First-principles data

r2SCAN+rVV10 predicts that rubidium platinum antimonide (Rb4Pt3Sb2) (space group #164) has a net spin moment of 0.00 μ_B/atom. r2SCAN+rVV10 gives InGeTe2 (space group R-3m) a net spin moment of 0.00 μ_B/atom. r2SCAN gives ThReO4(PO4) (space group #119) a net spin moment of 0.00 μ_B/atom. r2SCAN gives manganese iron gallium nitride (MnFe2GaN4) (space group #121) a net spin moment of 0.00 μ_B/atom. rev-vdW-DF2 gives yttrium bismuth telluride (YBiTe3) (space group #156) a net spin moment of 0.00 μ_B/atom. r2SCAN predicts that potassium aluminum niobium oxide (K2AlNbO5) (space group #194) has a net spin moment of 0.00 μ_B/atom. r2SCAN gives intermetallic CaMgTl (space group #189) a net spin moment of 0.00 μ_B/atom. r2SCAN gives Ac3CuGeO7 (space group #173) a net spin moment of 0.00 μ_B/atom.